Within r²SCAN with spin–orbit coupling, cubic FeIrRuTi [F-43m] is found to have a spin part of the magnetisation of 0.99 T.

Within r²SCAN with spin–orbit coupling, monoclinic Fe3Pt4Ta2 [C2/m] is found to have a spin part of the magnetisation of 0.74 T.

Within r²SCAN with spin–orbit coupling, rhombohedral Cr2GaO6Sc [R3] is found to have a spin part of the magnetisation of 0.69 T.

Within r²SCAN with spin–orbit coupling, FeCo2Ni [Cmme] is found to have a spin part of the magnetisation of 1.90 T.

Within r²SCAN with spin–orbit coupling, triclinic C18H14MnN8O4 [P-1] is found to have a spin part of the magnetisation of 0.11 T.

monoclinic CaCu3Ga2O12Ru2 [C2/m] was studied in r²SCAN with spin–orbit coupling, where its spin part of the magnetisation equals 0.17 T.

TiCoCu [I4mm] was studied in r²SCAN with spin–orbit coupling, where its spin part of the magnetisation equals 0.22 T.

Within r²SCAN with spin–orbit coupling, V2Co3Pt4 [C2/m] is found to have a spin part of the magnetisation of 0.39 T.